formula & case & method & remark & (+/0) CTL above the VBM [eV] & (+/0) CTL below the CBM [eV] & (0/-) CTL above the VBM [eV] & (0/-) CTL below the CBM [eV] & (+/-) CTL above the VBM [eV] & (+/-) CTL below the CBM [eV] \\
\hline
amorphous O-Si-N (36.4 at.% Si and 18.2 at.% N, balance O) & Ag at an interstitial site ($\mathrm{Ag_{i}}$), mean over sites & HSE06 & this method failed its lab check in oxides; a learned potential made the glass; HSE06 spreads holes too much in silica & 3.49 & 1.97 & 3.71 & 1.74 & 3.60 & 1.86 \\